Computed values

Mo2 O11 Ta2 (space group R-3m) by r2SCAN+rVV10 → percent change in lattice parameter a per 1% change in volume 0.04, per cent change in c-axis length for a unit-cell volume change of 1 per cent 0.92
Ge1 Sc1 Tb1 (space group I4/mmm) by r2SCAN → percent change in lattice parameter a per 1% change in volume 0.37, per cent change in c-axis length for a unit-cell volume change of 1 per cent 0.26